lawrencite (FeCl2) (space group R-3m) by LAK => energy of formation -1.24 eV per atom [experimental value: formation enthalpy = -341.8 kJ/mol, or -1.181 eV/atom (lawrencite, 298 K)]
orthorhombic YRuRh (space group Imma, No. 74) by DFT-r2SCAN => energy of formation -0.54 eV per atom